Computed values

Formula & Space group & Theory & Remark & Result \\
\hline
Sc4RhCu3 & Pmmm & r²SCAN & - & conventional cell volume (8 atoms) 134.9 Å³ \\
orthorhombic Pt8Ba2P & Amm2 & r²SCAN & - & conventional cell volume (22 atoms) 427.2 Å³ \\
perovskite LuLaO3 & - & PBEsol & - & conventional cell volume (Z = 4) 287.4 Å³ \\
TiN & - & r²SCAN & - & conventional cell volume (8 atoms) 75.82 Å³ \\
CdCl2-type NiI2 & - & vdW-DF2 & not the ground state & conventional cell volume (hexagonal axes) 298.6 Å³; number of atoms in the cell 9 \\
monoclinic Mg2SbN3 & C2/m & r²SCAN & - & conventional cell volume (24 atoms) 256.8 Å³; volume per atom 10.70 Å³ \\
Mo2Si2O7 & Fdd2 & r²SCAN+U & - & conventional cell volume (88 atoms) 1032 Å³; volume per atom 11.73 Å³ \\
orthorhombic Mo2FeFrO8 & Pnma & r²SCAN+U & - & conventional cell volume 808.3 Å³; number of formula units Z 4 \\